First-principles data

monazite-type CaSO₄ [P2₁/c] was studied in r²SCAN, where its cell volume (24 atoms) equals 284.9 Å³.
Within r²SCAN, Ta₃Pb₂RbO₁₀ [Amm2] is found to have a unit cell volume (Z = 2) of 479.0 Å³.